With PBEsol, we obtain for Ti8FeRuPd2 (I4/mmm) a longitudinal sound velocity vl (polycrystalline) of 6.134 km/s, a S-wave velocity of the polycrystalline material of 3.276 km/s and a Debye temperature from elastic constants of 443.2 K.

Calculations on VIr3Ga2 (P4/mmm) (at 5 GPa) with HSE06 yield a computed bandgap of 0.00 eV.

With LDA, we obtain for intermetallic Ta₃VCr₈ (P4̄m2) a computed bandgap of 0.00 eV.

With r2SCAN, we obtain for intermetallic Ti₂VMo₆ (C2/m) a logarithmic derivative of the magnetic moment with respect to volume of 16.7 and a hydrostatic bulk modulus of 217 GPa.

Calculations on the lithium indium zirconium bromide LiInZrBr₆ (P3̄1c) with r2SCAN+rVV10 yield an electron density-of-states effective mass of 2.6 m₀, an effective DOS Nc (T = 300 K) of 1e+20 cm^-3, an energy separation between the two lowest conduction bands of 0.12 eV, an effective mass of holes of 0.67 m₀, an effective hole mass for density of states calculations of 0.65 m₀ and a Nv at 300 K of 1.3e+19 cm^-3.

Calculations on the magnesium manganese titanium oxide Mg₃₀MnTiO₃₂ (P4/mmm) with HSE06 yield a computed bandgap of 1.89 eV.

With r2SCAN, we obtain for intermetallic Fe₇Pt₆ (R3̄m) a logarithmic derivative of the magnetic moment with respect to volume of 0.43 and a hydrostatic bulk modulus of 210 GPa.

With r2SCAN, we obtain for the copper titanium sulfide CuTiS₂ (R3m) a width of the photon-energy range with hyperbolic dispersion of 0.00 eV and a mean imaginary part of the interband dielectric function from 800 to 2500 nm of 5.6.

Calculations on the lanthanum hafnium oxide La₂HfO₅ (Pnma) with r2SCAN yield a computed minimum direct band gap with spin-orbit coupling of 4.36 eV.

With r2SCAN, we obtain for the (111) surface of half-Heusler TiRhSb (F-43m) (ending in Sb over Rh, from the bulk band edges) a VBM depth below vacuum of 4.90 eV.

Calculations on electron transport in barium strontium titanium oxide BaSr₃Ti₄O₁₂ (P4/mmm) with HSE06 with spin–orbit coupling yield a maximum power factor divided by relaxation time at 300 K with a Seebeck coefficient magnitude of at least 100 μV/K of 21 ×10¹⁰ W/(m K² s).

Calculations on GaAs0.0625Sb0.9375/In0.75Al0.25As on InP(110) with HSE06 with spin–orbit coupling yield a conduction band offset Ec(In₀.₇₅Al₀.₂₅As) − Ec(GaAs₀.₀₆₂₅Sb₀.₉₃₇₅) of -0.415 eV, a valence band offset Ev(GaAs₀.₀₆₂₅Sb₀.₉₃₇₅) − Ev(In₀.₇₅Al₀.₂₅As) of 0.887 eV, a computed energy gap of GaAs₀.₀₆₂₅Sb₀.₉₃₇₅ of 0.428 eV and a computed energy gap of In₀.₇₅Al₀.₂₅As of 0.900 eV.

With r2SCAN+rVV10, we obtain for C₆H₆Cl₂N₂OPd (P2₁/c) a mean atoms-in-molecules (AIM) basin volume for Pd of 18.0 Å3, a mean atoms-in-molecules (AIM) basin volume for C of 10.3 Å3, a mean atoms-in-molecules (AIM) basin volume for O of 16.2 Å3, a mean atoms-in-molecules (AIM) basin volume for N of 11.2 Å3, a mean atoms-in-molecules (AIM) basin volume for H of 5.3 Å3 and a mean atoms-in-molecules (AIM) basin volume for Cl of 29.7 Å3.

With r2SCAN+rVV10, we obtain for the scandium selenide Sc₃Se₄ (R3̄m) a mean atoms-in-molecules (AIM) basin volume for Sc of 11.1 Å3 and a mean atoms-in-molecules (AIM) basin volume for Se of 32.2 Å3.

Calculations on intermetallic Y₈CoIr₂ (C2/m) with r2SCAN yield a stiffness matrix element C44 of 21.8 GPa, a stiffness matrix element C55 of 24.5 GPa, a stiffness matrix element C66 of 17.6 GPa, a stiffness matrix element C15 of -5.5 GPa, a stiffness matrix element C25 of 1.6 GPa and a stiffness matrix element C35 of -0.7 GPa.

Calculations on a (203̄)-oriented NaCu₂Se₂O₁₀H₂ surface (C2/m) (top layer OH (out of O₅H), then 4 O (out of O₅H) and Se) with r2SCAN yield a mean surface excess energy per unit area of 0.26 J m⁻², a surface LUMO depth below the bulk conduction band minimum of 0.20 eV and a tensile surface stress averaged over both faces and all in-plane directions of 0.4 N/m.